Simulation summary

Task: estimate the DFT-r2SCAN result for tetragonal La5PtAg4 (space group P4/mmm, no. 123).
Answer: energy above the hull (EAH) 37 meV per atom, cohesive energy E_c 4.12 eV/atom, DOS at E_F 0.84 per eV per atom, γ_bare 19.9 mJ/(mol K²), crystallographic density D_x 8.10 g/cc and ΔE_f with SOC -0.436 eV/atom

Q: What does DFT-r2SCAN give for tetragonal PrFe2Ge2 (space group I4/mmm, no. 139)?
A: The energy above the hull (EAH) is 19 meV per atom, the DOS at E_F is 0.46 per eV per atom, the γ_bare is 5.45 mJ/(mol K²), the crystallographic density D_x is 7.41 g/cc and the total mag. moment w/o 4f contribution is 5.39 μB per formula unit.